First-principles data

Within PBEsol, Y2TiCu6 (P6/mmm) is found to have a K_0 of 97 GPa. Within r2SCAN, orthorhombic NbWB2 (Pmc2_1) is found to have a K_0 of 314 GPa. RuNb3S6 (P6322) was studied in r2SCAN, where its K_0 equals 113 GPa. Within r2SCAN, BaPd4Ge4 (I4/m) is found to have a K_0 of 92 GPa. Within r2SCAN, MgAl2(AsO4)2(OH)2·8H2O (P-1) is found to have a K_0 of 57 GPa. hexagonal RbAu4In6 (P-6m2) was studied in r2SCAN, where its K_0 equals 64 GPa. Within r2SCAN, hexagonal CaNi2 (P6/mmm) is found to have a K_0 of 81 GPa. orthorhombic BaZrTe3 (Pnma) was studied in r²SCAN+rVV10, where its K_0 equals 38 GPa. orthorhombic copper aluminum sulfide (CuAlS2) (Pmn2_1) was studied in PBEsol, where its K_0 equals 83 GPa. Experiment gives CuAlS2 (chalcopyrite, I-42d) a bulk modulus of 94 GPa. tetragonal Hf2Pt3Zn (P4mm) was studied in r2SCAN, where its K_0 equals 184 GPa. Within r2SCAN, monoclinic P8Se3S17 (C2) is found to have a K_0 of 11 GPa. Within r²SCAN+rVV10, WC-type HfS (P-6m2) is found to have a K_0 of 164 GPa. monoclinic InCrGaF6 (C2) was studied in HISS, where its K_0 equals 30 GPa. hafnium zirconate (HfZrO4) (P-1) was studied in r2SCAN, where its K_0 equals 198 GPa. Within r²SCAN+U, tetragonal LiNiNbO4 (P4_322) is found to have a K_0 of 123 GPa. Within r2SCAN, cubic Al5S8 (F-43m) is found to have a K_0 of 72 GPa. trigonal MgZn2O3 (P-3m1) was studied in r2SCAN, where its K_0 equals 184 GPa. C6H8AgN3O2 (P21) was studied in r²SCAN+rVV10, where its K_0 equals 25 GPa. tetragonal Li4Mn8Fe3GaO16 (P-4m2) was studied in r²SCAN+U, where its K_0 equals 100 GPa. Within r2SCAN, Mn2Bi3 (R-3c) is found to have a K_0 of 49 GPa. SiTeSe (Cc) was studied in r²SCAN+rVV10, where its K_0 equals 23 GPa. rhombohedral Sr3Mg2Zn7 (R-3m) was studied in r2SCAN, where its K_0 equals 45 GPa. monoclinic Mg7Ti9N16 (P2/m) was studied in r2SCAN, where its K_0 equals 230 GPa. Within r2SCAN, orthorhombic CaYGe2 (Amm2) is found to have a K_0 of 68 GPa. monoclinic In4BrCl3 (Cm) was studied in PBEsol, where its K_0 equals 22 GPa. Sc3Ir3Rh3Al2Ga (Imm2) was studied in PBEsol, where its K_0 equals 197 GPa. Ba2Sr2Au (P4/mmm) was studied in r2SCAN, where its K_0 equals 17 GPa. C34H22N6O14Zn4 (P-1) was studied in r²SCAN+rVV10, where its K_0 equals 39 GPa. Within r²SCAN+rVV10, tetragonal RaO2 (I4/mmm) is found to have a K_0 of 77 GPa. hexagonal platinum ditelluride (PtTe2) (P6_3mc) was studied in r²SCAN+rVV10, where its K_0 equals 48 GPa. NaLiPuCl6 (P-31c) was studied in r²SCAN+rVV10, where its K_0 equals 22 GPa. Within r2SCAN, tetragonal Ba2NiO4 (I4/mmm) is found to have a K_0 of 97 GPa.